Computed values

Task: estimate the r2SCAN+rVV10 result for tin telluride (Sn5Te6) (space group #12).
Answer: calculated density 6.38 g/cm³, E_hull (compound itself excluded from the hull) 14 meV/atom, cohesive energy 3.19 eV per atom and density of states at the Fermi level 0.45 per eV per atom

Task: estimate the r2SCAN result for CsLiSe (space group P-6m2).
Answer: calculated density 3.911 g/cm³, mean nearest-neighbor separation 2.957 angstrom, a-axis length 4.449 angstrom, unit cell dimension c 5.421 angstrom and average nearest-neighbor distance at the 3-coordinate Se site 2.568 angstrom